Simulation summary

When tetragonal LaY<sub>3</sub>B<sub>24</sub> [No. 123] is calculated with DFT (r2SCAN), the unit cell volume is 276.9 Å³, the number of formula units Z is 1 and the volume per atom is 9.890 Å³.

We ran DFT-PBE on monoclinic Ta<sub>3</sub>SbO<sub>10</sub> [No. 6] and found that its unit cell volume (14 atoms) is 197.9 Å³.

When tetragonal LaMnGa [No. 129] is calculated with SevenNet-l3i5 (machine-learned potential), the unit cell volume is 136.6 Å³, the number of formula units Z is 2 and the volume per atom is 22.77 Å³.

We ran DFT-PBEsol on orthorhombic NaLaPb<sub>2</sub>O<sub>6</sub> [No. 38] and found that its unit cell volume is 301.6 Å³, its number of atoms in the cell is 20 and its volume per atom is 15.08 Å³.